Simulation summary

* amorphous Bi46W40Te14 oxide: r2SCAN+rVV10 (remark: a learned potential made the glass) mass density 7.01 g/cc
* amorphous Si0.45Ba0.3B0.18La0.07O1.57: r2SCAN+rVV10 (remark: a learned potential made the glass) mass density 3.845 g/cc, elastic modulus 52.857 GPa, average coordination number of the cations 5.176, avg. bond length 2.220 Å, ΔE_form -3.108 eV/atom
* amorphous Se0.53Ge0.31Sb0.16: r2SCAN+rVV10 (remark: a learned potential made the glass) mass density 4.92 g/cc
* rhombohedral MnCoCa3O6 [#167]: DFT (r2SCAN) ρ 4.36 g/cc, energy above the convex hull of competing phases -13 meV per atom, E_coh per atom 5.45 eV/atom